First-principles data

When Ca2CuNiO6 [P4/mmm] is calculated with DFT-PBEsol, the unit cell volume (Z = 1) is 104.1 Å³.